DFT results

Compound  Space group  Case  Functional  Average lattice thermal conductivity at 300 K from the Boltzmann transport equation with r2SCAN [W/m·K]
CsBaI3  Pnma  temperature: 300  Boltzmann equation in r2SCAN+rVV10  0.49